Calculated properties

Crystal	Space group	Case	experiment	Theory	Remark	Result
Ca2V3O8	C2/m	-	-	r2SCAN+U	-	energy above hull 23 meV/atom; density 3.83 g/cm³
monoclinic Pb$_{2}$Ti$_{3}$O$_{8}$	C2/m	(010) plane strained biaxially by +1.5%, remaining dimensions unchanged	-	r²SCAN	-	mean distance to the nearest neighbour 2.005 Å; shortest distance from Pb to its first shell of neighbours 2.285 Å; longest distance from Pb to its first shell of neighbours 2.351 Å
YRuGa2	P21/m	-	-	r²SCAN	-	field gradient Vzz (Y) -5.15 ×10²¹ V/m²; field gradient's asymmetry (Y) 0.49; field gradient Vzz (Ru) -5.58 ×10²¹ V/m²; field gradient's asymmetry (Ru) 0.68; quadrupole coupling size (Ru) 62.0 MHz; highest NQR line (Ru) 17.3 MHz
tetragonal Ba$_{3}$SrSc$_{2}$Ta$_{2}$O$_{12}$	P4$_{2}$/mcm	-	-	r²SCAN	-	net magnetic moment 0.00 μB/atom
B3 BeTe	-	under +1.5% shear between [110] and [001]	unstrained BeTe (F-43m): band gap = 2.8 eV	revPBE0	-	computed band gap 3.38 eV
Cs3Mn2Se4	C2/c	-	-	r²SCAN	-	density 4.27 g/cm³; energy above competing phases 49 meV/atom; cohesive energy 3.26 eV/atom; states at Fermi level 0.49 per eV per atom
monoclinic GeSb$_{2}$Se$_{5}$	P2$_{1}$/m	-	-	r2SCAN+rVV10	-	formation energy -0.28 eV/atom
monoclinic LaCuF$_{5}$	C2/c	-	-	r2SCAN+U	-	nearest neighbours (Cu–F) 1.87 Å; nearest neighbours (La–F) 2.32 Å
hexagonal BaCu$_{3}$Zn$_{2}$	P6/mmm	-	-	r²SCAN	-	field gradient Vzz (Ba) 15.7 ×10²¹ V/m²; field gradient's asymmetry (Ba) 0.00; quadrupole coupling size (Ba) 89.6 MHz; highest NQR line (Ba) 44.8 MHz; field gradient Vzz (Cu) 4.30 ×10²¹ V/m²; field gradient's asymmetry (Cu) 0.02
Ru2Ir2Si3P	P21/c	-	-	r²SCAN	-	formation energy -0.70 eV/atom
Li4PmTm3Te8	R-3m	-	-	r2SCAN+rVV10	4f levels left out	energy above hull 5 meV/atom; density 6.27 g/cm³; formation energy with spin-orbit coupling -1.493 eV/atom
monoclinic Sr$_{3}$CaBr$_{6}$Cl$_{2}$	C2/m	-	-	r2SCAN + spin-orbit coupling	-	valence spin splitting 0.00 meV; valence spin splitting coefficient α 0.00 eV Å; conduction spin splitting 0.00 meV; conduction spin splitting coefficient α 0.00 eV Å